Formula; Space group; Functional; Shortest interlayer contact distance d_min [Å]
CrSbSe3; P21/m; r2SCAN+rVV10; 3.82